Simulation summary

[r2SCAN+rVV10] amorphous Si75Ti19Zn6 oxide (remark: a learned potential made the glass): density = 2.577 g/cm³, Young's modulus = 66.833 GPa, mean coordination of the cations = 4.123, mean bond length = 1.688 Å, formation energy = -2.955 eV/atom
[r2SCAN+U] Mo5Cr2LuO12 (space group P1): density = 6.78 g/cm³, energy above competing phases = 44 meV/atom
[r2SCAN] non-crystalline Fe0.73Si0.14Zr0.13 (remark: a learned potential made the glass): density = 7.07 g/cm³
[r2SCAN] Al6Ga5Ir4 (space group R3): density = 9.15 g/cm³, cohesive energy = 4.91 eV/atom
[r2SCAN+rVV10] amorphous Nb44Si34Ti22 oxide (remark: a learned potential made the glass): density = 3.476 g/cm³, Young's modulus = 68.092 GPa, mean coordination of the cations = 4.921, mean bond length = 1.842 Å, formation energy = -2.951 eV/atom
[r2SCAN] CaMgCu2As2 (space group P21/m): density = 5.30 g/cm³, energy above competing phases = 42 meV/atom, cohesive energy = 3.57 eV/atom
[r2SCAN+rVV10] amorphous Zr51Nb49 oxide (remark: a learned potential made the glass): density = 5.009 g/cm³, Young's modulus = 108.029 GPa, mean coordination of the cations = 6.245, mean bond length = 2.068 Å, formation energy = -3.236 eV/atom
[r2SCAN+rVV10] gamma-Si3N4 (space group Fd-3m): density = 4.05 g/cm³, energy above competing phases = 136 meV/atom, cohesive energy = 6.01 eV/atom; vs lab value: density 3.93 g/cm³ (γ, structural data); Si3N4 (hexagonal): cohesive energy 5.93 eV per atom (atomization energy from thermochemical data at 298 K)